Calculated properties

Crystal  Space group  System  Functional  Surface IP [eV]  expt.
tetragonal CdO (cadmium oxide)  I4/m, #87  (101)-oriented surface, film 10.4 angstroms in thickness  PBEsol+D3(BJ)  5.72  -
zinc-blende CdSe  F-43m  (110) surface  r²SCAN+rVV10  5.97  CdSe (wurtzite, P63mc): surface ionisation energy 6.62 eV ((110) face, photothreshold)
monoclinic BaWN3 (barium tungsten nitride)  C2/m, #12  (010)-oriented surface, film 3.9 angstroms in thickness  r²SCAN+D3(BJ)+SOC  2.82  -
H-LaBO3  -  (10-1)-oriented surface, terminated by 2 O over B, from the bulk band edges  HSE06  6.93  -
orthorhombic Ru2Si3  -  (100)-oriented surface, terminated by Si over 2 Ru, from the bulk band edges  HSE06  5.09  -
orthorhombic Cl1 I2 In1 Pb1  Cmcm, #63  sheet, 1-layer  N12-SX  5.77  -
Sr2YRuO6  P21/c  (10-1) surface, ending in O over O and O, from the bulk band edges  HSE06  6.32  -
monoclinic C1 Ge2 Si5  Cm, #8  (010)-oriented surface, film 3.7 angstroms in thickness  PBEsol  4.80  -